Computed values

Within r2SCAN meta-GGA, M-fergusonite SmNbO4 is found to have a volume of the unit cell (24 atoms) of 310.6 Å³.
Mg3RuPd2Ge3 (P-62m) was studied in r2SCAN meta-GGA, where its volume of the unit cell equals 144.6 Å³, its number of formula units Z equals 1 and its volume per atom equals 16.07 Å³.
NH4FeS2 (C2/c) was studied in r2SCAN+rVV10, where its volume of the unit cell equals 408.0 Å³, its number of formula units Z equals 4 and its volume per atom equals 12.75 Å³.
Fe1 Ta5 (Cmmm) was studied in GGA-PBEsol, where its volume of the unit cell (12 atoms) equals 196.9 Å³ and its volume per atom equals 16.41 Å³.
Fe1 In1 Rh2 (P4/mmm) was studied in r2SCAN meta-GGA, where its volume of the unit cell equals 59.78 Å³, its number of formula units Z equals 1 and its volume per atom equals 14.94 Å³.
Fe4 Ge3 Si1 (Im-3m) was studied in MACE-MPA-0 (machine-learned potential), where its volume of the unit cell equals 181.1 Å³ and its number of formula units Z equals 2.
Within MACE-MPA-0 (machine-learned potential), Ag1 Au1 Pd2 Sn2 (P3m1) is found to have a volume of the unit cell (6 atoms) of 111.4 Å³.
Co6 Ge2 Mg1 Si4 (P3m1) was studied in PET-OMat-S (machine-learned potential), where its volume of the unit cell equals 160.4 Å³ and its number of formula units Z equals 1.
Within HSE06+D3, Cl2 Zn1 (Pna21) is found to have a volume of the unit cell (12 atoms) of 291.7 Å³ and a volume per atom of 24.31 Å³.
Ba7Ir2O12(O2) (C2) was studied in r2SCAN meta-GGA, where its volume of the unit cell (Z = 2) equals 767.3 Å³.
Within GGA-PBEsol, LiAlSi (F-43m) is found to have a volume of the unit cell (12 atoms) of 206.8 Å³.
hexagonal BiPO4 (P3121) was studied in r2SCAN+rVV10, where its volume of the unit cell (Z = 3) equals 270.7 Å³.
InBNP (P3m1) was studied in PBE+D3, where its volume of the unit cell (4 atoms) equals 55.92 Å³.
Within r2SCAN meta-GGA, Na2La2Ti3O10 (I4/mmm) is found to have a volume of the unit cell (Z = 2) of 422.3 Å³.
HgGeTe (P3m1) was studied in r2SCAN+rVV10, where its volume of the unit cell equals 81.27 Å³ and its number of atoms in the cell equals 3.
Within GGA-PBEsol, As2 In3 P1 (Cmc21) is found to have a volume of the unit cell of 653.2 Å³ and a number of formula units Z of 4.
Cu1 Sc1 Se3 Zn1 (Cm) was studied in GGA-PBEsol, where its volume of the unit cell (12 atoms) equals 278.1 Å³.
Cu1 Ni3 Ti2 (P-3m1) was studied in r2SCAN+rVV10, where its volume of the unit cell (Z = 1) equals 73.60 Å³ and its volume per atom equals 12.27 Å³.
L12 TiAl3 (Pm-3m) was studied in LAK, where its volume of the unit cell equals 62.60 Å³ and its number of formula units Z equals 1.
Pb4 Pt1 (Ccce) was studied in optB88-vdW, where its volume of the unit cell equals 603.3 Å³, its number of atoms in the cell equals 20 and its volume per atom equals 30.17 Å³.
Nb1 V2 W9 (Immm) was studied in PET-MAD-S 1.6 (machine-learned potential), where its volume of the unit cell equals 377.1 Å³ and its number of atoms in the cell equals 24.
Within BEEF-vdW, Au2 Pd1 Y4 Zn1 (R-3m) is found to have a volume of the unit cell (hexagonal axes) of 556.4 Å³ and a number of formula units Z of 3.
Within PET-MAD-S 1.6 (machine-learned potential), BaAg2SnS3Se (P1) is found to have a volume of the unit cell of 209.2 Å³ and a number of formula units Z of 1.
Ag1 Bi2 K5 (R-3m) was studied in r2SCAN+rVV10, where its volume of the unit cell (hexagonal axes) equals 915.1 Å³ and its number of atoms in the cell equals 24.